Calculated properties

When LaHfRh2 (Cmcm) is calculated with DFT (r2SCAN), the DOS at the Fermi level (SOC included) is 0.59 per eV per atom and the cohesion energy calculated with SO coupling is 5.93 eV atom⁻¹. When PtAs2 (platinum diarsenide) (Pa-3) is calculated with BLYP, the polycrystalline shear modulus G is 71.0 GPa, the Young's modulus (isotropic average) is 175 GPa, the Poisson's ratio (polycrystalline average) is 0.230, the single-crystal elastic constant C11 is 238 GPa, the single-crystal elastic constant C12 is 42.9 GPa and the single-crystal elastic constant C13 is 42.9 GPa. We ran DFT (r2SCAN) on SrMg2Al2N4 (Cm) and found that its electron DOS effective mass is 0.31 mₑ, its N_C (300 K) is 4.4e+18 cm⁻³, its E_CB2 − E_CB1 is 0.99 eV, its m_h* is 1.3 mₑ, its DOS effective mass m*_DOS (holes) is 2.1 mₑ and its effective density of states in the valence band at 300 K is 7.5e+19 cm⁻³. When Ga2CrNpO8 (Cmmm) is calculated with hybrid DFT (HSE06), the computed smallest direct gap is 2.46 eV. We ran DFT (r2SCAN) on Hf2Zr2C3 (C2/m) and found that its unscreened plasma frequency is 3.80 eV, its r.m.s. Fermi speed is 5.21 ×10⁵ m/s, its resistivity–mean free path product (ρλ) is 18.3 ×10⁻¹⁶ Ω m², its minimum plasma frequency is 2.52 eV, its maximum plasma energy ħω_p is 4.79 eV and its best-axis ρλ is 12.1 ×10⁻¹⁶ Ω m². When R-3m MgCN2(01-12) on R-3c Al2O3(01-12) is calculated with r²SCAN+rVV10, the work of separation W_sep is 0.942 J m⁻², the shortest interatomic distance across the interface is 2.04 Å and the interfacial dipole is -0.664 eV. When Rb3DyHo2O6 (C2/m) is calculated with DFT (r2SCAN) (remark: 4f levels left out), the energy above the convex hull is 2 meV atom⁻¹ and the density ρ is 6.92 g/cc. When LiBr (100) [Fm-3m] on an YOF (0001) [R-3m] substrate is calculated with r²SCAN+rVV10, the work of separation W_sep is 0.273 J m⁻², the shortest interatomic distance across the interface is 1.91 Å and the interfacial dipole is 0.775 eV. When TiCoCuIn (F-43m) is calculated with DFT (r2SCAN), the magnetic moment per atom is 0.0 μB per atom. We ran DFT (r2SCAN) on Ca2PbO4 (dicalcium lead tetraoxide) (Pbam) and found that its C11 is 241 GPa, its C12 is 76.4 GPa, its C13 is 60.1 GPa, its C22 is 157 GPa, its C23 is 89.5 GPa and its C33 is 222 GPa. When a Ca2Ir3Al9(100) slab (Cmcm) (outermost layer CaIrAl2, subsurface Al) is calculated with DFT (r2SCAN), the E_surf is 1.5 J m⁻². We ran r²SCAN+rVV10 on C6H4O4N2·2H2O (P-1) and found that its formation energy per atom is -0.7 eV atom⁻¹. We ran DFT (r2SCAN) on alpha-barium aluminum pentafluoride and found that its wavenumber shift per unit pressure of the highest-lying mode is 7.2 cm-1/GPa, its Grüneisen parameter of the highest-frequency mode is 0.43 and its modulus of volume elasticity is 43 GPa. When Y6BiAs3S2 (C2/m) is calculated with DFT (r2SCAN), the CIELAB lightness L* is 59, the CIELAB a* (+ red, − green) is -1, the b* is -8 and the metric chroma C*_ab is 8. When NaLaTi2O6 (sodium lanthanum titanate) (R3) is calculated with hybrid DFT (HSE06), the computed band gap is 3.8 eV. We ran DFT (r2SCAN) on Y5ZrAs6 (C2/m) (remark: metallic, and in good metals electrons carry most of the heat) and found that its B/G is 1.44, its longitudinal wave speed c_L is 5.46 km s⁻¹, its transverse sound velocity is 3.28 km s⁻¹, its Debye-averaged speed of sound is 3.63 km s⁻¹, its Debye characteristic temperature is 376 K and its κ_min is 0.81 W/m-K.